Q: What does r2SCAN+U give for DyNiO3 [Pnma]?
A: The ρ is 8.46 g/cm3.